[r2SCAN] HfZrCSe [P-3m1]: abs(CQ) for Zr = 9.28 MHz, frequency of the uppermost Zr NQR line = 2.78 MHz, EFG tensor eigenvalue Vzz for Se = 8.03 ×10²¹ V/m², Se quadrupolar asymmetry parameter ηQ = 0.00
[r2SCAN] ZrTaAu [#129]: abs(CQ) for Ta = 1367 MHz, frequency of the uppermost Ta NQR line = 293 MHz
[r2SCAN] HfNiP [#62]: abs(CQ) for Ni = 7.87 MHz, frequency of the uppermost Ni NQR line = 3.94 MHz, EFG tensor eigenvalue Vzz for P = 4.02 ×10²¹ V/m², P quadrupolar asymmetry parameter ηQ = 0.18
[r2SCAN+rVV10] C₁₃H₁₁NO₅S [#2]: abs(CQ) for S = 33.2 MHz, frequency of the uppermost S NQR line = 19.0 MHz
[r2SCAN+rVV10] KMgPaTe3 [P21/m]: abs(CQ) for Mg = 2.32 MHz, frequency of the uppermost Mg NQR line = 0.622 MHz
[r2SCAN] Y2PdGeSi [C2/m]: abs(CQ) for Ge = 47.4 MHz, frequency of the uppermost Ge NQR line = 7.49 MHz, EFG tensor eigenvalue Vzz for Si = 2.37 ×10²¹ V/m², Si quadrupolar asymmetry parameter ηQ = 0.66
[r2SCAN+rVV10] molybdenite (MoS₂) [#194]: abs(CQ) for S = 9.22 MHz, frequency of the uppermost S NQR line = 4.61 MHz
[r2SCAN] ScMg [#129]: abs(CQ) for Mg = 0.592 MHz, frequency of the uppermost Mg NQR line = 0.178 MHz